First-principles data

MgZnSi₂N₄ (I-4)
functional: r²SCAN
volume of the conventional unit cell (16 atoms): 166.2 Å³
volume per atom: 10.38 Å³

rubidium aluminum telluride RbAlTe₂ (I-42d)
functional: HSE06+D3
volume of the conventional unit cell (16 atoms): 554.2 Å³

silver gold sulfide Ag₂Au₃S₅ (C2/m)
functional: r²SCAN
volume of the conventional unit cell: 860.4 Å³
number of formula units Z: 4

Ti-Ru-Rh-Al compound TiRu₂RhAl₂ (P4mm)
functional: WC
volume of the conventional unit cell (Z = 1): 82.34 Å³
volume per atom: 13.72 Å³

sodium platinum silicide NaPtSi₃ (I4mm)
functional: r²SCAN
volume of the conventional unit cell: 171.7 Å³
number of atoms in the cell: 10

cubic AgIn₅S₈
functional: GGA-PBEsol
volume of the conventional unit cell (Z = 4): 1261 Å³

palladium fluoride PdF₄ (Fdd2)
functional: r²SCAN+rVV10
volume of the conventional unit cell (Z = 8): 481.6 Å³

Hg4BeSe4Te (Imm2)
functional: MACE-MPA-0 (machine-learned potential)
volume of the conventional unit cell (20 atoms): 579.0 Å³

hafnium vanadium silicide HfVSi (P4/nmm)
functional: SevenNet-0 (machine-learned potential)
volume of the conventional unit cell: 96.17 Å³
number of atoms in the cell: 6

Nb-Al-Ga compound Nb₆AlGa (Pm-3)
functional: GGA-PBEsol
volume of the conventional unit cell: 135.2 Å³
number of formula units Z: 1
volume per atom: 16.89 Å³

bismuth scandium selenide BiSc₃Se₆ (Pm)
functional: rVV10
volume of the conventional unit cell (Z = 1): 260.5 Å³
volume per atom: 26.05 Å³

lead molybdenum oxide PbMo₂O₆ (P4/mmm)
functional: GGA-PBEsol
volume of the conventional unit cell (9 atoms): 117.1 Å³

Yb-Ru-In compound YbRuIn₂ (Cmcm)
functional: r²SCAN
volume of the conventional unit cell (16 atoms): 342.9 Å³

SiGeO₄ (Cmmm)
functional: GGA-PBE
volume of the conventional unit cell: 106.4 Å³
number of atoms in the cell: 12
volume per atom: 8.867 Å³

Ti₄Ir₂Co₄NiPtAl₄ (I-42m)
functional: r²SCAN
volume of the conventional unit cell: 428.1 Å³
number of atoms in the cell: 32

iron cobalt boride FeCoB (Pbcm)
functional: GGA-PBE
volume of the conventional unit cell: 106.3 Å³
number of atoms in the cell: 12

PbGeSe₃ (P3m1)
functional: r²SCAN+rVV10
remark: doubtful: it relaxed to a cell whose proportions differ from the given one's by over 8%
volume of the conventional unit cell (5 atoms): 125.3 Å³
volume per atom: 25.06 Å³

Y₈InSb₃Te₄ (R-3m)
functional: r²SCAN+rVV10
volume of the conventional unit cell (hexagonal axes): 1415 Å³
number of atoms in the cell: 48

bismuth copper iodide BiCu₃I₆ (P-31m)
functional: r²SCAN+rVV10
volume of the conventional unit cell: 647.8 Å³
number of formula units Z: 2

CaY2O4 (Cmcm)
functional: r²SCAN+D3(BJ)
volume of the conventional unit cell (28 atoms): 390.6 Å³
volume per atom: 13.95 Å³

magnesium chloride MgCl₂ (P-4m2)
functional: PET-OMat-S+D3(BJ) (machine-learned potential)
volume of the conventional unit cell: 77.95 Å³
number of atoms in the cell: 3

BaZn₂(PO₄)₂ (P2₁/c)
functional: r²SCAN
volume of the conventional unit cell (Z = 4): 767.5 Å³
volume per atom: 14.76 Å³

Ba4P2O (Pbca)
functional: r²SCAN+rVV10
volume of the conventional unit cell (28 atoms): 881.7 Å³
volume per atom: 31.49 Å³

zinc-blende SiGe
functional: GFN1-xTB (tight binding)
volume of the conventional unit cell: 185.2 Å³
number of atoms in the cell: 8
volume per atom: 23.14 Å³